Calculated properties

Crystal; Symmetry; Method; Result
intermetallic Y2Zn3; No. 71; DFT (r2SCAN); "cell volume V 210.5 Å³; number of atoms in the cell 10; volume per atom 21.05 Å³"
intermetallic Ta2Ir5RuAl4; No. 139; MACE-MPA-0 (machine-learned potential); unit cell volume (Z = 2) 347.3 Å³
GeSi2; No. 164; GFN1-xTB (tight binding); "unit cell volume (6 atoms) 136.2 Å³; volume per atom 22.70 Å³"
Tl2BiO(BO3); P-1; DFT (r2SCAN); cell volume V (Z = 2) 298.6 Å³
K2TaNbO6 (potassium tantalum niobium oxide); No. 225; DFT (r2SCAN); "unit-cell volume 517.0 Å³; number of formula units Z 4"
Ba2CdRuO6 (barium cadmium ruthenium oxide); No. 12; DFT (r2SCAN); "unit cell volume 286.4 Å³; number of atoms in the cell 20"
La2Te3 (lanthanum telluride); No. 62; r²SCAN+rVV10; "unit cell volume 683.6 Å³; number of formula units Z 4"
Pt2NiSi (platinum nickel silicide); No. 69; DFT (r2SCAN); "unit cell volume 426.0 Å³; number of atoms in the cell 32"